Computed values

Fe2O2(OH)2·H2O [P21, monoclinic] by derived from the RPA on the spins' coupling (on r2SCAN+U's orbitals) → lead of the best antiparallel order over parallel spins by the RPA 162 meV per magnetic atom